Calculated properties

Q: What does r²SCAN give for VCoAs in Pnma, No. 62?
A: The 11 component of the elastic stiffness tensor in Voigt notation is 274 GPa, the 12 component of the elastic stiffness tensor in Voigt notation is 109 GPa, the 13 component of the elastic stiffness tensor in Voigt notation is 96.3 GPa, the 22 component of the elastic stiffness tensor in Voigt notation is 292 GPa, the 23 component of the elastic stiffness tensor in Voigt notation is 110 GPa and the 33 component of the elastic stiffness tensor in Voigt notation is 353 GPa.

Q: What does SevenNet-l3i5 (machine-learned potential) give for Lu2Y2GaN5 in R-3m, No. 166 (remark: without LO-TO splitting)?
A: The top zone-centre optical mode is 601 cm-1.